Computed values

Crystal  Symmetry  Case  Functional  Substitution energy [eV]
K2NaInP2  C2/c  Mg substituting for In, 1 in 4  SevenNet-0 (machine-learned potential)  -0.57
akimotoite (magnesium metasilicate)  R-3  Au-for-Mg substitution, sublattice concentration 1/14  MACE-MPA-0 (machine-learned potential)  7.68